First-principles data

NiAs-type MgTe (P6₃/mmc, no. 194) by DFT (PBEsol) => unit cell volume 102.9 Å³, number of atoms in the cell 4, volume per atom 25.74 Å³
InAl₂P₃ (P3m1, no. 156) by GFN1-xTB (tight binding) => unit cell volume (6 atoms) 138.6 Å³, volume per atom 23.10 Å³
Cu₃AuH (Pm3̄m, no. 221) by r2SCAN meta-GGA => unit cell volume (Z = 1) 54.45 Å³
cubic BaZrO3 (Pm-3m) by CHGNet 0.3.0 (machine-learned potential) => unit cell volume (Z = 1) 77.01 Å³, volume per atom 15.40 Å³
ScNi₄Sn (F4̄3m, no. 216) by r2SCAN meta-GGA => unit cell volume (24 atoms) 319.2 Å³
Mg3PSb (P3m1) by RPBE => unit cell volume 120.4 Å³, number of formula units Z 1
NaBiS2 (Cccm) by MACE-MPA-0 (machine-learned potential) => unit cell volume 773.4 Å³, number of atoms in the cell 32
Y₃BiO₄Cl₄ (Pmm2, no. 25) by r2SCAN+rVV10 => unit cell volume 206.9 Å³, number of atoms in the cell 12
Ba₂NiFe₁₀Sn₂O₂₂ (P3̄m1, no. 164) by r2SCAN+U => unit cell volume 437.0 Å³, number of atoms in the cell 37
TaAlCo₄ (F4̄3m, no. 216) by r2SCAN meta-GGA => unit cell volume 283.9 Å³, number of atoms in the cell 24
CuIr (P4/mmm, no. 123) by DFT (PBE) => unit cell volume 26.93 Å³, number of atoms in the cell 2, volume per atom 13.47 Å³
Sc5IrAu2 (Pbam) by r2SCAN meta-GGA => unit cell volume (Z = 2) 323.5 Å³
NaBaCoH₆ (F4̄3m, no. 216) by WC => unit cell volume (Z = 4) 424.8 Å³, volume per atom 11.80 Å³
H₂AlBr₅ (P1, no. 1) by r2SCAN+D4 => unit cell volume 222.0 Å³, number of formula units Z 1
Fe₁₂CuN₄ (Im3̄, no. 204) by r2SCAN meta-GGA => unit cell volume 368.2 Å³, number of formula units Z 2, volume per atom 10.83 Å³
MoTa₂AlC₃ (Cm, no. 8) by r2SCAN meta-GGA => unit cell volume (14 atoms) 162.4 Å³, volume per atom 11.60 Å³